formula	space group	method	remark	result
γ-LiBO2	-	DFT-HSE06	-	total magnetic moment per formula unit 0.00 μB
rock-salt EuO	-	DFT-HSE06	-	net magnetic moment 7.0 μB per formula unit
tetragonal MgCoGe	P4/nmm	r2SCAN+rVV10	the magnetic order is undecided	total magnetic moment per formula unit 0.00 μB
orthorhombic Sc2Ir3Si5	Ibam	DFT-r2SCAN	-	total magnetic moment 0.00 μB/formula unit
rhombohedral Mg2Zn3Al	R-3m	DFT-r2SCAN	-	total spin moment 0.00 μB/formula unit
Pb2CrGaO5	Ima2	DFT-r2SCAN	-	net magnetic moment 0.00 μB per formula unit
rhombohedral NaBa2SrTi2Ta2O12	R-3m	DFT-r2SCAN	-	total spin moment 0.00 μB per formula unit
cubic YAu2Cd	Fm-3m	DFT-r2SCAN	-	net magnetisation per formula unit 0.00 μB